Crystal  Space group  lab value  Theory  Result
pseudo-hollandite TlCr5Se8  -  -  DFT (r2SCAN)  hull distance 0.0 meV atom⁻¹; cohesive energy (E_coh) 3.66 eV/atom; ρ 5.98 g/cm3; formation enthalpy with spin-orbit coupling -0.812 eV/atom
monoclinic Na2Ca2US6 (sodium calcium uranium sulfide)  No. 12  -  r2SCAN+rVV10  hull distance 71 meV atom⁻¹; cohesive energy (E_coh) 4.61 eV/atom; ρ 3.47 g/cm3; formation enthalpy with spin-orbit coupling -1.799 eV/atom
rhombohedral RbPd2O3 (rubidium palladium oxide)  No. 166  -  DFT (r2SCAN)  hull distance 0.0 meV atom⁻¹; cohesive energy (E_coh) 3.82 eV/atom; ρ 5.46 g/cm3
K3AsO3Se  P21/m  -  DFT (r2SCAN)  hull distance 0.0 meV atom⁻¹; cohesive energy (E_coh) 3.73 eV/atom; ρ 3.01 g/cm3
monoclinic C6H7NO3S  No. 14  -  r2SCAN+rVV10  hull distance 181 meV atom⁻¹; cohesive energy (E_coh) 4.80 eV/atom; ρ 1.74 g/cm3
tetragonal WOBr4  No. 79  formation enthalpy = -0.9403 eV/atom (298 K)  r2SCAN+rVV10  hull distance 0.0 meV atom⁻¹; cohesive energy (E_coh) 3.86 eV/atom; ρ 5.50 g/cm3; formation enthalpy with spin-orbit coupling -0.988 eV/atom
monoclinic K2CaCu6O2(AsO4)4  No. 5  -  DFT (r2SCAN)  hull distance 6 meV atom⁻¹; cohesive energy (E_coh) 4.30 eV/atom; ρ 4.30 g/cm3
MgMnMo2N4  P2/c  -  DFT (r2SCAN)  hull distance 51 meV atom⁻¹; cohesive energy (E_coh) 5.22 eV/atom; ρ 6.83 g/cm3